formula  symmetry  functional  result
TiPd3Zn4  P4/mmm  PBEsol+DMFT  electronic specific heat coefficient 11.584 mJ/(mol K²)
Cd3In  Pm-3m  r2SCAN  energy above hull (E_hull) 27 meV/atom; atomization energy per atom 1.37 eV/atom; D(EF) 0.31 per eV per atom; unrenormalized Sommerfeld coefficient γ0 2.92 mJ/(mol K²); density 8.25 g/cm³
LaEu2Rh  Cmcm  r2SCAN  energy above hull (E_hull) 0.0 meV/atom; atomization energy per atom 3.84 eV/atom; D(EF) 0.59 per eV per atom; unrenormalized Sommerfeld coefficient γ0 5.56 mJ/(mol K²); density 6.95 g/cm³
scandium arsenate (ScAsO4)  Cmcm  r2SCAN  vibrational entropy S_vib at T = 50 K 5.4 J/(mol K); vibrational entropy S_vib at T = 100 K 23.4 J/(mol K); vibrational entropy S_vib at T = 200 K 66.6 J/(mol K); vibrational entropy S_vib at T = 298 K 105.0 J/(mol K); vibrational entropy S_vib at T = 600 K 190.8 J/(mol K); vibrational entropy S_vib at T = 1000 K 262.8 J/(mol K)
BiCoO(PO4)  P21/c  r2SCAN+U  vibrational entropy S_vib at T = 50 K 14.4 J/(mol K); vibrational entropy S_vib at T = 100 K 46.4 J/(mol K); vibrational entropy S_vib at T = 200 K 109.6 J/(mol K); vibrational entropy S_vib at T = 298 K 161.6 J/(mol K); vibrational entropy S_vib at T = 600 K 275.2 J/(mol K); vibrational entropy S_vib at T = 1000 K 369.6 J/(mol K)
LaPdSn3  Cmmm  r2SCAN  energy above hull (E_hull) 0.0 meV/atom; atomization energy per atom 4.26 eV/atom; D(EF) 0.28 per eV per atom; unrenormalized Sommerfeld coefficient γ0 3.30 mJ/(mol K²); density 7.69 g/cm³; formation energy per atom including spin-orbit coupling -0.698 eV/atom
WRuIr2  Cmcm  r2SCAN  energy above hull (E_hull) 0.0 meV/atom; atomization energy per atom 7.49 eV/atom; D(EF) 0.39 per eV per atom; unrenormalized Sommerfeld coefficient γ0 3.68 mJ/(mol K²); density 19.47 g/cm³; formation energy per atom including spin-orbit coupling -0.355 eV/atom
TiRhSi  Pnma  r2SCAN  energy above hull (E_hull) 0.0 meV/atom; atomization energy per atom 5.96 eV/atom; D(EF) 0.84 per eV per atom; unrenormalized Sommerfeld coefficient γ0 5.91 mJ/(mol K²); density 6.91 g/cm³